| crystal | symmetry | functional | V/N [Å3/atom] |
|---|---|---|---|
| Na2PbUCl8 | No. 10 | r2SCAN+U | 30 |